We ran r2SCAN+D3 on alpha-quartz GeO2 and found that its unit cell volume is 119.9 Å³ and its number of atoms in the cell is 9.